Calculations on VPbNa2Cl8 in P2/m, monoclinic with r²SCAN+U+rVV10 yield a hole effective mass along [101] of 0.41 m₀, a hole effective mass along [010] of 0.84 m₀ and a hole mass along an axis tilted 2° from [10−1] of 33 m₀.
With DFT (r2SCAN), we obtain for Ti2Mg2SrO7 in Imm2, orthorhombic a m_h* along c of 1.0 m₀ and an a-axis hole effective mass of 1.2 m₀.
With r²SCAN+rVV10, we obtain for MnTe2S6 in C2/m, monoclinic a hole mass 10° off the ab-plane normal of 0.17 m₀, a hole band mass in a direction inclined at 10° to [100] of 1.1 m₀ and a hole effective mass along [010] of 1.2 m₀.
Calculations on Ti2CaO4 in Pnma, orthorhombic with r²SCAN+U yield a hole effective mass along [010] of 2.4 m₀ and a m_h* along c of 34 m₀.
With DFT (r2SCAN), we obtain for K3La(AsO4)2 in P21 an effective hole mass m_h along the reciprocal axis a* of 11 m₀, a hole effective mass along [010] of 12 m₀ and a m_h* along c of 20 m₀.
Calculations on InTl2KF6 in I4/m, tetragonal with DFT (r2SCAN) yield a m_h* (ab plane) of 3.7 m₀ and a m_h* along c of 1.8 m₀.
With r²SCAN+rVV10, we obtain for InCuTeS in I212121, orthorhombic a hole effective mass along [010] of 0.63 m₀, an a-axis hole effective mass of 0.66 m₀ and a m_h* along c of 0.78 m₀.
Calculations on Tl3YAs2O6 in P-3m1 with DFT (r2SCAN) yield a m_h* (ab plane) of 2.1 m₀ and a m_h* along c of 0.63 m₀.
Calculations on LaFr3Sb2O6 in P-3m1, trigonal with DFT (r2SCAN) yield a m_h* (ab plane) of 2.2 m₀ and a m_h* along c of 1.1 m₀.
Calculations on K7SrBi2B15O30 in R32 with DFT (r2SCAN) yield a m_h* (ab plane) of 1.5 m₀ and a m_h* along c of 1.7 m₀.
With DFT (r2SCAN), we obtain for La(SeO3)F in P21/c a hole mass 4° off the ab-plane normal of 2.8 m₀, a hole effective mass along [010] of 8.4 m₀ and a hole band mass in a direction inclined at 4° to [100] of 8.8 m₀.
Calculations on PbHgP14 in Pnma, orthorhombic with DFT (r2SCAN) yield a hole effective mass along [010] of 0.90 m₀, a m_h* along c of 1.1 m₀ and an a-axis hole effective mass of 2.5 m₀.
With r²SCAN+rVV10, we obtain for HfTe2S6 in C2/m a hole mass 6° off the ab-plane normal of 0.20 m₀, a hole effective mass along [010] of 0.95 m₀ and a hole band mass in a direction inclined at 6° to [100] of 4.9 m₀.
Calculations on VMgP4O12 in C2/c, monoclinic with r²SCAN+U yield a m_h* along c of 7.2 m₀ and a hole effective mass along [010] of 11 m₀.
Calculations on Na2PuGeSe4 in P2/m with r²SCAN+rVV10 yield an a-axis hole effective mass of 0.51 m₀, a hole effective mass along [010] of 1.0 m₀ and an out-of-plane hole effective mass (⊥ ab) of 2.5 m₀.
With r²SCAN+rVV10, we obtain for ZrGeTe3Se in Cmc21, orthorhombic an a-axis hole effective mass of 0.41 m₀, a m_h* along c of 0.58 m₀ and a hole effective mass along [010] of 1.1 m₀.